Formula, Symmetry, Theory, Net magnetic moment [μB per formula unit]
NpF3, "P6_3/mmc, no. 194", AM05+U, 4.0
Ag6MnGeS8, "F-43m, no. 216", DFT-r2SCAN, 1.50